First-principles data

Ba₂Pd₆CuSb (C2/m) was studied in r2SCAN, where its mean atoms-in-molecules (AIM) basin volume for Ba equals 26.5 Å^3, its mean atoms-in-molecules (AIM) basin volume for Pd equals 22.0 Å^3, its mean atoms-in-molecules (AIM) basin volume for Cu equals 16.1 Å^3 and its mean atoms-in-molecules (AIM) basin volume for Sb equals 23.7 Å^3.
Within r2SCAN, LaYPdSe₃ (P2₁/m) is found to have a mean atoms-in-molecules (AIM) basin volume for La of 21.9 Å^3, a mean atoms-in-molecules (AIM) basin volume for Y of 14.9 Å^3, a mean atoms-in-molecules (AIM) basin volume for Pd of 19.5 Å^3 and a mean atoms-in-molecules (AIM) basin volume for Se of 30.5 Å^3.
Within r²SCAN+rVV10, RbAg2ReBr8 (P-1) is found to have a mean atoms-in-molecules (AIM) basin volume for Rb of 28.7 Å^3, a mean atoms-in-molecules (AIM) basin volume for Ag of 20.5 Å^3, a mean atoms-in-molecules (AIM) basin volume for Re of 14.7 Å^3 and a mean atoms-in-molecules (AIM) basin volume for Br of 33.1 Å^3.
Within r²SCAN+rVV10, CsMnNpS₃ (P2₁/m) is found to have a mean atoms-in-molecules (AIM) basin volume for Cs of 37.3 Å^3, a mean atoms-in-molecules (AIM) basin volume for Mn of 13.1 Å^3, a mean atoms-in-molecules (AIM) basin volume for Np of 21.0 Å^3 and a mean atoms-in-molecules (AIM) basin volume for S of 32.4 Å^3.
Within r²SCAN+rVV10, elpasolite Cs2NaScBr6 (Fm-3m) is found to have a mean atoms-in-molecules (AIM) basin volume for Cs of 38.9 Å^3, a mean atoms-in-molecules (AIM) basin volume for Na of 8.9 Å^3, a mean atoms-in-molecules (AIM) basin volume for Sc of 10.2 Å^3 and a mean atoms-in-molecules (AIM) basin volume for Br of 39.0 Å^3.
Na₃Cr₂PuS₆ (C2/m) was studied in r2SCAN, where its mean atoms-in-molecules (AIM) basin volume for Na equals 9.2 Å^3, its mean atoms-in-molecules (AIM) basin volume for Cr equals 10.2 Å^3, its mean atoms-in-molecules (AIM) basin volume for Pu equals 19.5 Å^3 and its mean atoms-in-molecules (AIM) basin volume for S equals 28.3 Å^3.
C10H6N4O5Zn (P-1) was studied in r²SCAN+rVV10, where its mean atoms-in-molecules (AIM) basin volume for Zn equals 11.2 Å^3, its mean atoms-in-molecules (AIM) basin volume for C equals 7.7 Å^3, its mean atoms-in-molecules (AIM) basin volume for O equals 15.9 Å^3, its mean atoms-in-molecules (AIM) basin volume for N equals 13.2 Å^3 and its mean atoms-in-molecules (AIM) basin volume for H equals 3.0 Å^3.
Within r²SCAN+rVV10, (C2H10N2)Br2 (C2/m) is found to have a mean atoms-in-molecules (AIM) basin volume for C of 8.1 Å^3, a mean atoms-in-molecules (AIM) basin volume for H of 4.1 Å^3, a mean atoms-in-molecules (AIM) basin volume for N of 12.4 Å^3 and a mean atoms-in-molecules (AIM) basin volume for Br of 42.4 Å^3.